compound & space group & theory & result \\
\hline
Hf$_3$Cu$_4$Ge$_2$ & P-62m, hexagonal & PBEsol & cell volume 136.1 Å³; number of formula units Z 1 \\
PbZrNBi & P3m1, trigonal & PBE & cell volume 100.7 Å³; number of formula units Z 1 \\
β-YAl3 & R-3m & PBEsol & cell volume (hexagonal axes, Z = 9) 683.3 Å³ \\
Y$_{15}$CdIn$_{15}$SiO$_{48}$ & P1, triclinic & HSE06 & cell volume 1015 Å³; number of formula units Z 1 \\
Au$_3$CuSn$_4$ & P-3m1, trigonal & MACE-MPA-0 (machine-learned potential) & cell volume (8 atoms) 181.8 Å³ \\
TiTaMoAl & Cmm2, orthorhombic & r2SCAN & cell volume 131.0 Å³; number of atoms in the cell 8 \\
NaTcO$_3$ & P2$_1$/m, monoclinic & r2SCAN & cell volume (Z = 4) 216.2 Å³ \\
ZrVC$_2$ & C2/m, monoclinic & PET-OMat-S (machine-learned potential) & cell volume 176.2 Å³; number of atoms in the cell 16 \\
RaPdTeO$_6$ & P312, trigonal & r2SCAN & cell volume 143.0 Å³; number of formula units Z 1 \\
SrMnCuAs$_2$ & I-4m2, tetragonal & r2SCAN & cell volume (10 atoms) 205.8 Å³ \\
Nb$_6$AlSb & Pm-3, cubic & PET-OMAD-S (machine-learned potential) & cell volume 140.4 Å³; number of atoms in the cell 8; volume per atom 17.55 Å³ \\
IrGa$_2$Al$_6$ & P-62m, hexagonal & PET-OMat-S (machine-learned potential) & cell volume (9 atoms) 151.5 Å³; volume per atom 16.83 Å³ \\
Ti$_3$Hf$_3$Al$_2$C$_4$ & P-3m1, trigonal & PET-OMat-S (machine-learned potential) & cell volume 169.6 Å³; number of formula units Z 1; volume per atom 14.14 Å³ \\
CuGeSiP$_3$ & Cm, monoclinic & PBEsol & cell volume (12 atoms) 219.7 Å³; volume per atom 18.31 Å³ \\
KBa$_4$P$_3$O & I4/mcm, tetragonal & SevenNet-0 (machine-learned potential) & cell volume (36 atoms) 1090 Å³ \\
InGa$_5$N$_6$ & Cm, monoclinic & PBE & cell volume (24 atoms) 298.6 Å³ \\
LiMgSb & F-43m, cubic & r2SCAN & cell volume 254.6 Å³; number of formula units Z 4 \\
NaPbNpCl$_6$ & P-31c, trigonal & r2SCAN+rVV10 & cell volume (Z = 2) 528.7 Å³ \\
Au4Al3Ga5 & P-43m & PET-OMAD-S (machine-learned potential) & cell volume 220.5 Å³; number of atoms in the cell 12; volume per atom 18.37 Å³ \\
TlAgBiF$_6$ & Cmmm, orthorhombic & r2SCAN & cell volume (36 atoms) 560.2 Å³ \\
BaV$_2$O$_6$ & C2/m, monoclinic & PET-OMat-S (machine-learned potential) & cell volume 342.6 Å³; number of formula units Z 2; volume per atom 19.04 Å³ \\
La$_4$Pt$_3$Au & Pmm2, orthorhombic & PET-OMat-S (machine-learned potential) & cell volume 209.1 Å³; number of formula units Z 1 \\
Ni$_{15}$Al$_4$Sn & P4/mmm, tetragonal & r2SCAN & cell volume (Z = 1) 225.8 Å³ \\
Os4Pt5 & I4/mmm & r2SCAN+rVV10 & cell volume (18 atoms) 262.9 Å³; volume per atom 14.60 Å³ \\